When VSn2O6 [P42/mnm] is calculated with GGA-PBEsol (remark: not the ground state), the unit cell volume (Z = 2) is 204.8 Å³ and the volume per atom is 11.38 Å³. When tetragonal BeLiVO$_{4}$ [#82] is calculated with r²SCAN, the unit cell volume is 154.0 Å³ and the number of atoms in the cell is 14. When PtCd5 [Cmmm] is calculated with r²SCAN, the unit cell volume is 231.9 Å³ and the number of atoms in the cell is 12. When monoclinic TiPt$_{2}$Zn$_{2}$ [#12] is calculated with PET-OMat-S (machine-learned potential), the unit cell volume (10 atoms) is 150.3 Å³ and the volume per atom is 15.03 Å³. We ran GGA-PBEsol on orthorhombic Ga$_{2}$BAs$_{3}$ [#36] and found that its unit cell volume is 464.4 Å³, its number of atoms in the cell is 24 and its volume per atom is 19.35 Å³. When trigonal Ti$_{5}$NbC$_{3}$ [#157] is calculated with r²SCAN, the unit cell volume (Z = 1) is 120.1 Å³ and the volume per atom is 13.34 Å³. We ran GFN1-xTB (tight binding) on Ga5AlN6 [P31m] and found that its unit cell volume is 154.2 Å³ and its number of atoms in the cell is 12. We ran MS-B86bl on tetragonal CaCd$_{2}$Ag$_{2}$ [#139] and found that its unit cell volume (10 atoms) is 238.6 Å³. When tetragonal Sr$_{2}$Au [#139] is calculated with r2SCAN+SOC, the unit cell volume (Z = 2) is 214.5 Å³ and the volume per atom is 35.75 Å³. We ran r2SCAN+rVV10+SOC on monoclinic GeCl$_{3}$F$_{3}$Si [#12] and found that its unit cell volume is 721.1 Å³ and its number of atoms in the cell is 32. We ran r2SCAN+rVV10 on orthorhombic ordered Sr$_{2.5}$Ca$_{0.5}$As$_{2}$ [#71] and found that its unit cell volume is 698.4 Å³ and its number of atoms in the cell is 20. We ran r²SCAN on ThMnCu4 [F-43m] and found that its unit cell volume is 372.7 Å³ and its number of formula units Z is 4. We ran DFT-LDA on tetragonal Cr$_{2}$In [#139] and found that its unit cell volume (6 atoms) is 82.53 Å³. When tetragonal Ti$_{2}$WCu [#123] is calculated with r2SCAN+SOC, the unit cell volume (Z = 1) is 60.67 Å³. We ran r2SCAN+rVV10 on Sr2CaPd4Bi3 [P-4m2] and found that its unit cell volume is 251.9 Å³ and its number of atoms in the cell is 10. When monoclinic Na$_{2}$CdZnSb$_{2}$ [#11] is calculated with GGA-PBE, the unit cell volume is 311.6 Å³ and the number of formula units Z is 2. When tetragonal ScNi$_{4}$P$_{2}$ [#136] is calculated with r²SCAN, the unit cell volume is 168.0 Å³ and the number of formula units Z is 2. We ran WC on monoclinic Hg$_{3}$ZnSe$_{2}$TeS [#6] and found that its unit cell volume is 222.0 Å³ and its number of atoms in the cell is 8. We ran MACE-MPA-0 (machine-learned potential) on monoclinic Mg$_{2}$HgIn$_{2}$Pb [#6] and found that its unit cell volume is 305.1 Å³, its number of atoms in the cell is 12 and its volume per atom is 25.43 Å³. We ran r2SCAN+rVV10 on orthorhombic Ag$_{2}$HgSnSe$_{4}$ [#31] and found that its unit cell volume (Z = 2) is 441.9 Å³. We ran PET-MAD-S 1.6 (machine-learned potential) on tetragonal thorium oxide sulfide [#129] and found that its unit cell volume is 106.3 Å³ and its number of atoms in the cell is 6. We ran r²SCAN on rhombohedral Rb$_{6}$Sr$_{6}$Lu$_{6}$Ag$_{2}$SnTe$_{7}$O$_{42}$ [#148] and found that its unit cell volume (hexagonal axes) is 2866 Å³ and its number of atoms in the cell is 210. When cubic ScZnIn [#216] is calculated with WC, the unit cell volume (Z = 4) is 247.6 Å³. When tetragonal VZr$_{2}$N$_{3}$ [#139] is calculated with DFT-LDA (remark: not the ground state; doubtful), the unit cell volume is 127.3 Å³, the number of formula units Z is 2 and the volume per atom is 10.61 Å³. When monoclinic BaSrZnAsSb [#6] is calculated with HSE, the unit cell volume is 334.9 Å³ and the number of atoms in the cell is 10. We ran r²SCAN on monoclinic Ba$_{3}$Ru$_{2}$P$_{4}$ [#15] and found that its unit cell volume (Z = 8) is 1890 Å³. When monoclinic CrSnSeO$_{4}$ [#4] is calculated with r2SCAN+U+rVV10, the unit cell volume is 595.1 Å³ and the number of atoms in the cell is 42. We ran r2SCAN+rVV10 on Rb2MgBr4 [I4/mmm] and found that its unit cell volume is 467.5 Å³ and its number of formula units Z is 2. When cubic MoRu$_{2}$Al [#225] is calculated with r²SCAN, the unit cell volume (16 atoms) is 225.2 Å³. We ran SevenNet-l3i5 (machine-learned potential) on tetragonal Pt$_{2}$NiAl$_{3}$ [#115] and found that its unit cell volume (6 atoms) is 103.6 Å³. When orthorhombic Ti$_{4}$Ni$_{3}$Cu [#47] is calculated with r²SCAN, the unit cell volume (8 atoms) is 108.5 Å³. When hexagonal Cd$_{2}$In$_{2}$O$_{5}$ [#194] is calculated with GGA-PBE, the unit cell volume is 276.1 Å³ and the number of formula units Z is 2.